formula; space group; theory; result
Ti2NiRh5; #55; r2SCAN; "average QTAIM charge of Ti 1.55 e; average QTAIM charge of Ni -0.17 e; average QTAIM charge of Rh -0.58 e"
Nd2ONCl; #156; r2SCAN; "average QTAIM charge of Nd 2.00 e; average QTAIM charge of O -1.40 e; average QTAIM charge of N -1.76 e; average QTAIM charge of Cl -0.83 e"
HfNb4Sb4; I4/m; r2SCAN; "average QTAIM charge of Hf 1.02 e; average QTAIM charge of Nb 0.59 e; average QTAIM charge of Sb -0.85 e"
Sr2Cu2In; #65; r2SCAN; "average QTAIM charge of Sr 1.29 e; average QTAIM charge of Cu -0.78 e; average QTAIM charge of In -1.03 e"
RhPdZnGa; #99; r2SCAN; "average QTAIM charge of Rh -0.62 e; average QTAIM charge of Pd -0.51 e; average QTAIM charge of Zn 0.47 e; average QTAIM charge of Ga 0.65 e"
Rb2CdHf3O8; #160; r2SCAN; "average QTAIM charge of Rb 0.87 e; average QTAIM charge of Cd 1.28 e; average QTAIM charge of Hf 2.67 e; average QTAIM charge of O -1.38 e"
Ti2NbCo3; #74; r2SCAN; "average QTAIM charge of Ti 1.33 e; average QTAIM charge of Nb 0.75 e; average QTAIM charge of Co -1.14 e"
Pt5Al; #65; r2SCAN; "average QTAIM charge of Pt -0.45 e; average QTAIM charge of Al 2.24 e"
CaMg2Rh3O8; #160; r2SCAN; "average QTAIM charge of Ca 1.57 e; average QTAIM charge of Mg 1.75 e; average QTAIM charge of Rh 1.42 e; average QTAIM charge of O -1.17 e"
SrVO2(SeO3)F; #61; r2SCAN; "average QTAIM charge of Sr 1.72 e; average QTAIM charge of V 2.30 e; average QTAIM charge of Se 2.12 e; average QTAIM charge of O -1.07 e; average QTAIM charge of F -0.80 e"
sodium aluminate (NaAlO2); #92; r2SCAN; "average QTAIM charge of Na 0.87 e; average QTAIM charge of Al 2.56 e; average QTAIM charge of O -1.72 e"
PdGaTeO6; #15; r2SCAN; "average QTAIM charge of Pd 1.42 e; average QTAIM charge of Ga 2.02 e; average QTAIM charge of Te 3.40 e; average QTAIM charge of O -1.14 e"
CaHfBr6; P-31m; r²SCAN+rVV10; "average QTAIM charge of Ca 1.56 e; average QTAIM charge of Hf 2.32 e; average QTAIM charge of Br -0.65 e"
Nb8Sn2Ge; #12; r2SCAN; "average QTAIM charge of Nb 0.31 e; average QTAIM charge of Sn -0.75 e; average QTAIM charge of Ge -1.01 e"
UOIBr; Pc; r²SCAN+rVV10; "average QTAIM charge of U 2.34 e; average QTAIM charge of O -1.23 e; average QTAIM charge of I -0.50 e; average QTAIM charge of Br -0.61 e"
antimony trifluoride (SbF3); #19; r2SCAN; "average QTAIM charge of Sb 2.26 e; average QTAIM charge of F -0.75 e"
TiTaNbRh; #99; r2SCAN; "average QTAIM charge of Ti 1.09 e; average QTAIM charge of Ta 0.52 e; average QTAIM charge of Nb -0.19 e; average QTAIM charge of Rh -1.43 e"
BaF4; #11; r2SCAN; "average QTAIM charge of Ba 1.77 e; average QTAIM charge of F -0.44 e"
Rb6SnCl8; #148; r²SCAN+rVV10; "average QTAIM charge of Rb 0.86 e; average QTAIM charge of Sn 1.31 e; average QTAIM charge of Cl -0.81 e"
Bi3Te; Pmmn; r²SCAN+rVV10; "average QTAIM charge of Bi 0.15 e; average QTAIM charge of Te -0.44 e"
Ca2CmNbO6; #7; r2SCAN; "average QTAIM charge of Ca 1.59 e; ⟨q_Bader⟩(Cm) 2.10 e; average QTAIM charge of Nb 2.86 e; average QTAIM charge of O -1.35 e"
Nb2V3W2; #12; r2SCAN; "average QTAIM charge of Nb 0.00 e; average QTAIM charge of V 0.53 e; average QTAIM charge of W -0.80 e"
Y6Ge2PS3; #12; r2SCAN; "average QTAIM charge of Y 1.79 e; average QTAIM charge of Ge -2.06 e; average QTAIM charge of P -1.97 e; average QTAIM charge of S -1.55 e"
Y4ZnN2S; #187; r2SCAN; "average QTAIM charge of Y 1.75 e; average QTAIM charge of Zn -1.48 e; average QTAIM charge of N -2.02 e; average QTAIM charge of S -1.48 e"
K3NpO4(O2)2; #14; r2SCAN; "average QTAIM charge of K 0.88 e; average QTAIM charge of Np 2.88 e; average QTAIM charge of O -0.69 e"
RaTaF7; #11; r2SCAN; "average QTAIM charge of Ra 1.83 e; average QTAIM charge of Ta 3.29 e; average QTAIM charge of F -0.73 e"
Ca3PtAl3; #12; r2SCAN; "average QTAIM charge of Ca 1.34 e; average QTAIM charge of Pt -3.27 e; average QTAIM charge of Al -0.25 e"
Cu2InAlTe4; #82; r²SCAN+rVV10; "average QTAIM charge of Cu 0.21 e; average QTAIM charge of In 0.80 e; average QTAIM charge of Al 1.96 e; average QTAIM charge of Te -0.80 e"
Cu2SnTe3; #9; r²SCAN+rVV10; "average QTAIM charge of Cu 0.20 e; average QTAIM charge of Sn 0.73 e; average QTAIM charge of Te -0.38 e"
Cu8Fe2O5(PO4)4; #12; r²SCAN+U; "average QTAIM charge of Cu 1.28 e; average QTAIM charge of Fe 1.99 e; average QTAIM charge of P 3.88 e; average QTAIM charge of O -1.42 e"
CuMnSe2; #115; r2SCAN; "average QTAIM charge of Cu 0.50 e; average QTAIM charge of Mn 1.13 e; average QTAIM charge of Se -0.81 e"
Th2Al7; #55; r2SCAN; "average QTAIM charge of Th 1.27 e; average QTAIM charge of Al -0.36 e"